PET-OMat-S (machine-learned potential) run on Fe1 P2 Ru1 [C2, no. 5] finished: unit cell volume = 103.2 Å³, number of atoms in the cell = 8, volume per atom = 12.89 Å³
PBEsol run on Ba2 Cu3 K1 P3 [P6̄m2, no. 187] finished: unit cell volume = 201.6 Å³, number of atoms in the cell = 9
TM run on Br4 I2 In1 Mg1 Tl1 [C2, no. 5] finished: unit cell volume = 630.6 Å³, number of formula units Z = 2
r2SCAN run on Al1 C1 N1 Ta1 [P3m1, no. 156] finished: unit cell volume = 50.00 Å³, number of atoms in the cell = 4, volume per atom = 12.50 Å³
r2SCAN run on As1 Au2 Bi1 Na4 [Amm2, no. 38] finished: unit cell volume = 394.1 Å³, number of atoms in the cell = 16
r2SCAN+rVV10 run on As1 Ni5 Te2 [I4/mmm, no. 139] finished: unit cell volume = 258.1 Å³, number of atoms in the cell = 16
SevenNet-l3i5 (machine-learned potential) run on Mo1 N2 V1 [P6̄m2, no. 187] finished: unit cell volume (4 atoms) = 37.27 Å³, volume per atom = 9.318 Å³
PBE run on Ag5 In3 O4 [Cm, no. 8] (remark: doubtful: it relaxed to a cell whose proportions differ from the given one's by over 8%) finished: unit cell volume = 481.7 Å³, number of formula units Z = 2
r2SCAN run on Cs1 O2 Rb1 [Imm2, no. 44] finished: unit cell volume (8 atoms) = 195.2 Å³
r2SCAN run on In2 Mo1 O6 [P321, no. 150] finished: unit cell volume = 329.7 Å³, number of atoms in the cell = 27
PET-OMat-S (machine-learned potential) run on half-Heusler ZrNiGe [F-43m] finished: unit cell volume (Z = 4) = 203.1 Å³, volume per atom = 16.93 Å³
HSE06 run on CaZrSe2 [P63/mmc] finished: unit cell volume (8 atoms) = 177.3 Å³
AM05 run on Bi1 Cs1 Li4 Rb1 Sb1 [Pmm2, no. 25] finished: unit cell volume (Z = 1) = 252.0 Å³, volume per atom = 31.50 Å³
r2SCAN+rVV10 run on ZrWSe4 [P1] finished: unit cell volume = 417.6 Å³, number of atoms in the cell = 18, volume per atom = 23.20 Å³
r2SCAN+rVV10 run on Cr2NiIr5 [I4/mmm] finished: unit cell volume = 213.0 Å³, number of formula units Z = 2
r2SCAN+rVV10 run on mercuric oxide [R3̄, no. 148] finished: unit cell volume (hexagonal axes) = 673.6 Å³, number of atoms in the cell = 36
r2SCAN run on Ba1 F6 Ir1 Na1 [P312, no. 149] finished: unit cell volume = 151.8 Å³, number of formula units Z = 1
r2SCAN+U run on O8 Ti1 V3 [P1, no. 1] finished: unit cell volume (Z = 2) = 278.2 Å³
PBEsol+D3 run on zincblende gallium antimonide finished: unit cell volume = 228.2 Å³, number of atoms in the cell = 8
LDA run on Au2 Cu1 In6 Pd3 [R3̄, no. 148] finished: unit cell volume (hexagonal axes) = 705.8 Å³, number of formula units Z = 3
PBEsol run on Cu1 In3 [P6₃/mmc, no. 194] finished: unit cell volume = 174.9 Å³, number of formula units Z = 2, volume per atom = 21.86 Å³
PBE+D3 run on barite-type strontium sulfate finished: unit cell volume = 311.3 Å³, number of atoms in the cell = 24
r2SCAN run on Co2 Ir1 Ru2 Sc12 Sn1 [Immm, no. 71] finished: unit cell volume = 722.5 Å³, number of atoms in the cell = 36
r2SCAN run on B1 C2 Mn6 Si1 [Amm2, no. 38] finished: unit cell volume = 204.6 Å³, number of formula units Z = 2